C12H16CaK2N12O16 [C2/m], N vacancy, site 4g at 0 0.15 0; r²SCAN+rVV10 with HSE06 band edges (remark: further charges may be stable); ZPL energy for electron capture by the +1 charge state: 3.15 eV; Franck-Condon shift dFC for capture of an electron by a center of charge +1: 1.01 eV; mean phonon energy Eph for capture of an electron by the +1 charge state: 163 meV; lower limit of the Huang-Rhys parameter for electron capture at q = +1: 6.2; classical nonradiative multiphonon (NMP) barrier for electron capture in charge state +1: 1.14 eV; Eem (radiative e⁻ capture, initial charge +1): 2.15 eV
orthorhombic Na2Se3 [Pnma], arsenic atom occupying a selenium lattice site, Wyckoff position 4c at (0.38, 0.25, 0.2); r²SCAN with HSE06 band edges; ZPL energy for hole capture by the -1 charge state: 1.16 eV; relaxation energy for hole capture in charge state -1: 0.34 eV; avg. phonon energy (h⁺ capture at q = -1): 20 meV; S (Huang–Rhys, lower bound) for h⁺ capture at q = -1: 16.5; classical hole capture barrier from the configuration coordinate diagram (initial charge -1): 0.50 eV; luminescence band maximum for radiative capture of a hole by the defect with charge -1: 0.82 eV